First-principles data

r²SCAN predicts that KBeP3O9 (P2_12_12_1) has a mass-specific isochoric heat capacity at 298 K of 0.750 kJ/(kg K).
r²SCAN gives Tm2Cu(SO4)2(TeO3)2 (P-1) a mass-specific isochoric heat capacity at 298 K of 0.391 kJ/(kg K).
r²SCAN gives K2ZrF6 (potassium hexafluorozirconate) (C2/c) a mass-specific isochoric heat capacity at 298 K of 0.687 kJ/(kg K).
r²SCAN+rVV10 predicts that vacancy-ordered double perovskite Rb2PdBr6 (Fm-3m) has a mass-specific isochoric heat capacity at 298 K of 0.288 kJ/(kg K).
r²SCAN predicts that MgGeTeO6 (P-31c) has a mass-specific isochoric heat capacity at 298 K of 0.489 kJ/(kg K).
r²SCAN+U predicts that Cr2F7 (Imma) has a mass-specific isochoric heat capacity at 298 K of 0.744 kJ/(kg K).
r²SCAN+rVV10 predicts that Ba2MgAs2 (Cmc2_1) has a mass-specific isochoric heat capacity at 298 K of 0.267 kJ/(kg K).
r²SCAN gives Na3BO3 (P21/c) a mass-specific isochoric heat capacity at 298 K of 1.01 kJ/(kg K).
r²SCAN+rVV10 predicts that Rb3Sc3HfSe8 (R-3m) has a mass-specific isochoric heat capacity at 298 K of 0.298 kJ/(kg K).
r²SCAN+rVV10 predicts that NbBr5 (P-1) has a mass-specific isochoric heat capacity at 298 K of 0.291 kJ/(kg K).
r²SCAN predicts that Ca2SnO2S2 (C2/m) has a mass-specific isochoric heat capacity at 298 K of 0.508 kJ/(kg K).
r²SCAN predicts that Sr2CuO3 (distrontium cuprate) (Immm) has a mass-specific isochoric heat capacity at 298 K of 0.448 kJ/(kg K).
r²SCAN predicts that β-aluminum titanate (Cmcm) has a mass-specific isochoric heat capacity at 298 K of 0.739 kJ/(kg K).
r²SCAN predicts that La3YV4O16 (C222) has a mass-specific isochoric heat capacity at 298 K of 0.466 kJ/(kg K).
r²SCAN gives La3AgSiSe7 (P6_3) a mass-specific isochoric heat capacity at 298 K of 0.257 kJ/(kg K).
r²SCAN+rVV10 gives Tl2CO3 (thallium carbonate) (C2/m) a mass-specific isochoric heat capacity at 298 K of 0.233 kJ/(kg K).